Calculated properties

Ca3CoO4F (I4/mcm)
functional: DFT (r2SCAN)
net moment: 0.00 μB/formula unit